Sc2O2S (P-3m1), at 300 K | DFT (r2SCAN) | phonon thermal conductivity along the a axis: 16 W m⁻¹ K⁻¹ | b-axis lattice thermal conductivity: 16 W m⁻¹ K⁻¹ | lattice thermal conductivity κl in the c direction: 11 W m⁻¹ K⁻¹